Calculations on HfIrRh2 in P4/mmm with rSCAN yield a cell volume per atom of 15.2 Å^3/atom.